CsK2MnSe4 (space group No. 121)
functional: r²SCAN
remark: another spin order may be lower
total spin moment per formula unit: 2.0 μB

AuMn3Zn2 (space group No. 164)
functional: PBEsol
remark: another spin order may be lower
total spin moment per formula unit: 10.36 μB

Fe4Ni3 (space group R3m)
functional: LDA
remark: another spin order may be lower
total spin moment per formula unit: 11.94 μB

AlLa2NO3 (space group No. 107)
functional: r²SCAN
total spin moment per formula unit: 0.00 μB

Li4F3 (space group P4/mmm)
functional: r²SCAN
remark: the magnetic order is undecided
total spin moment per formula unit: 0.46 μB

AgLa5Te4 (space group No. 12)
functional: r²SCAN
total spin moment per formula unit: 0.00 μB

MoN2Pt (space group No. 187)
functional: r²SCAN
remark: the magnetic order is undecided
total spin moment per formula unit: 0.39 μB

CoMnPt2 (space group No. 123)
functional: r²SCAN
remark: not the ground state
total spin moment per formula unit: 6.77 μB

InLiNbRh (space group No. 216)
functional: r²SCAN
total spin moment per formula unit: 0.00 μB

Ge2SSe (space group No. 11)
functional: r²SCAN+D4
total spin moment per formula unit: 0.00 μB

CrSi4TaTi4 (space group No. 156)
functional: r²SCAN
remark: another spin order may be lower
total spin moment per formula unit: 3.54 μB

As2Ba6PTe (space group No. 14)
functional: r²SCAN+rVV10
total spin moment per formula unit: 0.95 μB